Simulation summary

When tetragonal Lu2Ge2O7 (P41212, No. 92) (calculated at 600 K) is calculated with r2SCAN, the lattice thermal conductivity is 2.6 W/(m K), the isotopically pure lattice thermal conductivity is 2.6 W/(m K), the lattice thermal conductivity in 100 nm grains is 2.1 W/(m K), the lattice thermal diffusivity is 0.85 mm²/s, the isochoric heat capacity is 3.01 MJ/(m³ K) and the heat capacity weighted anharmonic linewidth percent of frequency is 4.2.

When trigonal CaSnTeO6 (P312, No. 149) (calculated at 600 K) is calculated with r2SCAN, the lattice thermal conductivity (a) is 5.9 W/(m K), the lattice thermal conductivity (b) is 5.9 W/(m K) and the lattice thermal conductivity (c) is 2.6 W/(m K).

When MnSnO4 (I-4m2) (at 600 K) is calculated with r²SCAN+U, the lattice thermal conductivity is 6.4 W/(m K), the isotopically pure lattice thermal conductivity is 6.4 W/(m K), the lattice thermal conductivity in 100 nm grains is 5.1 W/(m K), the lattice thermal diffusivity is 2.0 mm²/s, the isochoric heat capacity is 3.15 MJ/(m³ K) and the heat capacity weighted anharmonic linewidth percent of frequency is 4.8.

We ran r2SCAN on AgCrZrS4 (Imma) (at 600 K) and found that its lattice thermal conductivity (a) is 1.3 W/(m K), its lattice thermal conductivity (b) is 1.3 W/(m K) and its lattice thermal conductivity (c) is 0.87 W/(m K).

We ran r2SCAN on hexagonal Pr3WO6(BO3) (P63, No. 173) (calculated at 600 K) and found that its lattice thermal conductivity is 1.5 W/(m K), its isotopically pure lattice thermal conductivity is 1.6 W/(m K), its lattice thermal conductivity in 100 nm grains is 1.3 W/(m K), its lattice thermal diffusivity is 0.53 mm²/s, its isochoric heat capacity is 2.82 MJ/(m³ K) and its heat capacity weighted anharmonic linewidth percent of frequency is 5.5.

We ran r2SCAN on hexagonal LuTa7O19 (P-6c2, No. 188) (calculated at 300 K) and found that its lattice thermal conductivity (a) is 1.3 W/(m K), its lattice thermal conductivity (b) is 1.3 W/(m K) and its lattice thermal conductivity (c) is 2.6 W/(m K).

We ran r²SCAN+U on rhombohedral CaNi(CO3)2 (R-3, No. 148) (calculated at 300 K) and found that its lattice thermal conductivity (a) is 7.3 W/(m K), its lattice thermal conductivity (b) is 7.3 W/(m K) and its lattice thermal conductivity (c) is 6.0 W/(m K).

We ran r²SCAN+rVV10 on Cu3Mg(OH)6Cl2 (P-3m1) (at 300 K) and found that its lattice thermal conductivity is 4.8 W/(m K), its isotopically pure lattice thermal conductivity is 4.9 W/(m K), its lattice thermal conductivity in 100 nm grains is 3.4 W/(m K), its lattice thermal diffusivity is 2.0 mm²/s and its isochoric heat capacity is 2.43 MJ/(m³ K).